Computed values

- TiRuO3 in R3c, rhombohedral: r2SCAN electron effective mass 1.44 mₑ
- (110) wolframite-type scandium orthotantalate surface, 3.7 Å thick layer: PBEsol CBM depth below vacuum 3.27 eV
- Sr6Pt2N in P21/c: r2SCAN elastic modulus c44 22.5 GPa, elastic modulus c55 13.8 GPa, elastic modulus c66 18.7 GPa, elastic modulus c15 -1.8 GPa, elastic modulus c25 0.4 GPa, elastic modulus c35 0.8 GPa
- BiOS in I4/mmm, (112) surface: r2SCAN+rVV10 specific surface energy 0.65 J/m2
- Na5CoO2Te in P4/mmm, tetragonal: r2SCAN max. atomic-sphere spin moment ms 1.68 Bohr magnetons
- AgZn2AlO4 in I-42m, tetragonal: LMBJ electron effective mass 0.39 mₑ
- C8H9N3O3 in P21, monoclinic: r2SCAN+rVV10 distance to the convex hull 366 meV/atom, E_coh per atom 4.75 eV/atom, density 1.57 g/cm^3
- ordered SrAgSb0.5P0.5 in P-6m2, hexagonal, T = 600 K: r2SCAN+rVV10 third-order force as a percentage of the second-order force for classical thermal displacements 30, four-phonon share of heat-carrying phonon scattering in per cent 21, coherence contribution to lattice thermal conductivity in percent 14
- TiWNi14 in P4/mmm, tetragonal: r2SCAN + SOC spin-only saturation magnetization μ₀M_s 0.31 T
- TiIr6Al5 in Immm, orthorhombic: r2SCAN unscreened Drude plasma frequency ħω_p 3.41 eV, lowest principal unscreened plasma frequency 1.55 eV, lowest plasmon energy ħω_pl 21.36 eV, fraction of incident sunlight absorbed by an opaque specimen 49 %, light transmittance τv of a 10 nm layer 29 %, width of the hyperbolic region 0.03 eV
- NaSr2PuO6 in P21/c, monoclinic: r2SCAN+U magnetic moment at the Pu site 1.23 Bohr magnetons
- C18H28FeN14O2Se2 in P-1, triclinic: r2SCAN+rVV10 elastic modulus c44 8.7 GPa, elastic modulus c55 10.8 GPa, elastic modulus c66 8.2 GPa, elastic modulus c14 -3.9 GPa, elastic modulus c15 -1.3 GPa, elastic modulus c16 -2.9 GPa
- HfCo4As2 in P42/mnm, tetragonal: r2SCAN N(EF) with SOC 0.34 per eV per atom
- RuRhGaSn in F-43m, cubic: r2SCAN ε″ (interband, 3 eV) 12, ε″ (interband, 5 eV) 5.1
- Pu5Pt3 in P63/mcm, hexagonal: r2SCAN spectral reflectance R(λ) at 450 nm 54 %, spectral reflectance R(λ) at 550 nm 58 %, spectral reflectance R(λ) at 633 nm 59 %, spectral reflectance R(λ) at 650 nm 59 %
- CaFeC in P4/nmm, tetragonal: PET-OMat-S (machine-learned potential) formation energy -0.14 eV/atom
- Ti5In2C3 in R-3m, rhombohedral: r2SCAN elastic modulus c11 339 GPa, elastic modulus c12 78.3 GPa, elastic modulus c13 62.7 GPa, elastic modulus c33 283 GPa, elastic modulus c44 100 GPa, elastic modulus c14 1.4 GPa
- (110) ordered Mg0.25Hg0.75Se surface in P-43m, cubic, top layer MgHgSe2, then Hg2Se2, from the bulk band edges: HSE06 CBM depth below vacuum 5.21 eV
- Ca2Nb2O7 in Fd-3m, Nb 3d core level, reference: niobium, in space group 229: r2SCAN binding energy with respect to the top of the valence band 206.04 eV, XPS chemical shift 3.74 eV, initial-state contribution to the core-level shift 2.11 eV, final-state contribution to the CLS 1.63 eV
- Sc2In2Y3N7 in R3m, rhombohedral: PET-OMat-S (machine-learned potential) VRH shear modulus G 94.13 GPa, E_Hill 237.0 GPa, elastic tensor component C11 314.6 GPa, elastic tensor component C12 100.5 GPa, elastic tensor component C13 83.82 GPa, elastic tensor component C33 310.2 GPa
- TiTaRhIr in I-4m2, tetragonal: r2SCAN number of 3d electrons per titanium atom in filled states 2.8, DOS-weighted average of E − EF over occupied Ti 3d states -2.33 eV, number of 5d electrons per tantalum atom in filled states 3.9, DOS-weighted average of E − EF over occupied Ta 5d states -3.08 eV, number of 4d electrons per rhodium atom in filled states 8.3, DOS-weighted average of E − EF over occupied Rh 4d states -3.24 eV
- Ti3InH in Pm-3m, cubic: r2SCAN volume-specific absorption cross-section σ_abs/V of a small sphere in H₂O (400–700 nm) 17 μm²/μm³, volume-specific absorption cross-section σ_abs/V of a small sphere in H₂O (700–1350 nm) 4.8 μm²/μm³
- CaMg2Cu3 in P63/mmc, hexagonal: r2SCAN volume 18.0 Å³/atom
- Y3Pd12In in P4/mmm: r2SCAN unscreened Drude plasma frequency ħω_p 3.71 eV, lowest principal unscreened plasma frequency 3.19 eV, lowest plasmon energy ħω_pl 9.41 eV, fraction of incident sunlight absorbed by an opaque specimen 47 %, light transmittance τv of a 10 nm layer 19 %, width of the hyperbolic region 0.00 eV
- ordered Ga0.5Al0.5N in P3m1, trigonal, O_N, 1b site (1/3, 2/3, 0.87), under the growth conditions most favorable for the defect: r2SCAN with HSE06 band edges (remark: further charges may be stable) defect formation energy at the valence band maximum (q = +1) -1.68 eV, defect formation energy at the valence band maximum (q = -1) 6.59 eV
- CaLa2Se3 in P-3m1, trigonal: r2SCAN+rVV10 volume 27.4 Å³/atom
- bismuth selenide bromide in Pnma, orthorhombic: r2SCAN + SOC valence-band spin splitting Δv 0.00 meV, linear-in-k valence-band spin-splitting parameter 0.00 eV Å, SOC-induced conduction-band spin splitting 0.00 meV, spin-splitting parameter α of the conduction band 0.00 eV Å
- LiH2C5O4 in P-1, triclinic, T = 300 K: r2SCAN third-order force as a percentage of the second-order force for classical thermal displacements 12
- BaY2Se3 in P-3m1, trigonal: PBEsol K0 68 GPa
- La3Ni2Ge2 in Immm, orthorhombic: BEEF-vdW (remark: doubtful: it includes the strain energy of another functional's geometry) formation energy -0.65 eV/atom
- Mg2Cd2S3Se in Amm2: MN12-SX calculated Eg 2.57 eV
- Y4CuSe3 in Cmmm, orthorhombic: r2SCAN spin polarization at the Fermi level -10 %